crystal	space group	theory	remark	magnetic moment per formula unit [μB]
hexagonal PbBeGeO4	No. 173	r²SCAN	-	0.00
rhombohedral PbSnS2	No. 160	r²SCAN+rVV10	-	0.00
cubic AgCoZnGa	No. 216	AM05	-	0.48
orthorhombic PbFeO(BO3)	No. 62	RPBE	in its own antiferromagnetic order	0.00
CsCdNpI6	C2	r²SCAN+U	-	4.00
rhombohedral Ba2FePtO6	No. 166	r²SCAN	-	0.00
Na2Zn2O3	P43212	r²SCAN	-	0.00
rhombohedral HfNbVMoO6	No. 146	r²SCAN	doubtful: the run may have ended in a false, metastable or unconverged electronic or spin state; another spin order may be lower	4.99